{"formula": "Rb7LiSi8", "sg": "Pa-3", "xc": "r2SCAN", "unit-cell volume [Å³]": 2168, "number of atoms in the cell": 64}
{"formula": "KRhP", "sg": "P4/nmm", "xc": "vdW-DF3-opt2", "unit-cell volume [Å³]": 155.2, "number of formula units Z": 2, "volume per atom [Å³]": 25.86}
{"formula": "Cd4Hg2SeSTe4", "sg": "C2", "xc": "PBEsol", "unit-cell volume (24 atoms) [Å³]": 760.3}
{"formula": "ScAu2", "sg": "I4/mmm", "xc": "PBEsol", "unit-cell volume [Å³]": 107.0, "number of formula units Z": 2}
{"formula": "GaTe", "sg": "P63mc", "xc": "vdW-DF-C09", "unit-cell volume [Å³]": 486.3, "number of atoms in the cell": 16}
{"formula": "Li4Fe5MoO10", "sg": "P-1", "xc": "r2SCAN+U", "unit-cell volume (Z = 2) [Å³]": 378.0}
{"formula": "LaY2BiSe4", "sg": "P4/mmm", "xc": "PBE", "unit-cell volume [Å³]": 214.9, "number of atoms in the cell": 8, "volume per atom [Å³]": 26.87}
{"formula": "AgIn2Se3I", "sg": "P1", "xc": "r2SCAN+rVV10", "unit-cell volume [Å³]": 211.7, "number of formula units Z": 1}
{"formula": "NaSbI4", "sg": "C2/m", "xc": "r2SCAN+rVV10", "unit-cell volume (12 atoms) [Å³]": 463.9, "volume per atom [Å³]": 38.66}
{"formula": "Ga4P3As", "sg": "I-42m", "xc": "LDA", "unit-cell volume (16 atoms) [Å³]": 329.7}
{"formula": "CaPbTi2O6", "sg": "Pmm2", "xc": "PBEsol", "unit-cell volume [Å³]": 125.6, "number of atoms in the cell": 10, "volume per atom [Å³]": 12.56}
{"formula": "CsDyMnBr6", "sg": "P312", "xc": "r2SCAN+U+rVV10", "unit-cell volume (Z = 1) [Å³]": 346.9}
{"formula": "Cd2SSe", "sg": "R-3m", "xc": "optB88-vdW", "unit-cell volume (hexagonal axes) [Å³]": 265.3, "number of formula units Z": 3, "volume per atom [Å³]": 22.11}
{"formula": "LiBiTi2O6", "sg": "P4mm", "xc": "LDA+U", "remark": "doubtful: it relaxed to a cell whose proportions differ from the given one's by over 8%", "unit-cell volume (Z = 1) [Å³]": 118.5}
{"formula": "MgNb2O6", "sg": "C2/m", "xc": "HISS+SOC", "unit-cell volume (18 atoms) [Å³]": 219.6}
{"formula": "Hf6HgBi2", "sg": "P-62m", "xc": "r2SCAN", "unit-cell volume [Å³]": 203.5, "number of formula units Z": 1}